Calculated properties

- K4Ru2TaNbO12 (space group #123): r2SCAN+rVV10 energy of formation -2.18 eV/atom
- LiAlW2O8 (space group P-4m2): r2SCAN energy of formation -2.45 eV/atom
- MgTaFe4 (space group #216): r2SCAN energy of formation 0.03 eV/atom
- BeSiS3 (space group C2221): r2SCAN energy of formation -0.89 eV/atom
- Cs4CoNiP4 (space group #12): r2SCAN+rVV10 energy of formation -0.54 eV/atom
- K2TlSbS3 (space group #8): r2SCAN+rVV10 energy of formation -0.89 eV/atom
- YSnGe (space group #63): r2SCAN energy of formation -0.68 eV/atom
- dicesium disulfide (space group #189): r2SCAN+rVV10 energy of formation -1.15 eV/atom
- Re2TcNi2 (space group Cmcm): r2SCAN+rVV10 energy of formation -0.04 eV/atom
- Ti2NbCN2 (space group #139): LDA energy of formation -1.62 eV/atom
- KLiMnTe2 (space group #119): r2SCAN+rVV10 energy of formation -1.03 eV/atom
- Tl3CoCl5 (space group I4/mcm): r2SCAN+U energy of formation -1.16 eV/atom
- LiAu5 (space group #216): PBE (remark: doubtful: it includes the strain energy of another functional's geometry) energy of formation -0.13 eV/atom
- tungsten dioxydifluoride (space group #63): LDA energy of formation -2.69 eV/atom
- As2O3Te2Cl8 (space group I-4): r2SCAN+D4 energy of formation -0.92 eV/atom
- MgTi3B8 (space group P6/mmm): PET-OMAD-S (machine-learned potential) energy of formation -0.86 eV/atom
- AgCdI3 (space group #9): LDA energy of formation -0.36 eV/atom
- NaBP2O7 (space group #39): r2SCAN+rVV10 energy of formation -2.43 eV/atom
- ZrTi4N4 (space group I4/m): r2SCAN energy of formation -1.77 eV/atom
- Ti3Nb3HgIn (space group R3): PBEsol energy of formation -0.09 eV/atom
- ScNb2B4 (space group #71): r2SCAN energy of formation -0.87 eV/atom
- WPt (space group #51): revTPSS energy of formation -0.26 eV/atom
- CoTaTe2 (space group P3m1): r2SCAN energy of formation -0.40 eV/atom
- Cs3AlCl6 (space group #225): HSE06 energy of formation -1.96 eV/atom